crystal, symmetry, theory, result
Ti3Cu, #123, r²SCAN, conventional cell volume 62.75 Å³; number of formula units Z 1
Sc5Co4Pd, #123, r²SCAN, unit cell volume (Z = 1) 154.6 Å³; volume per atom 15.46 Å³